Calculated properties

Q: What does PBE+U give for Cs3CuCoO4 in Cmcm (remark: another spin order may be lower)?
A: The total spin moment per formula unit is 3.00 μB.